{"formula": "RhPt₂Al₃", "sg": "P4/mmm, no. 123", "xc": "DFT-PBEsol", "unit cell volume [Å³]": 83.60, "number of atoms in the cell": 6}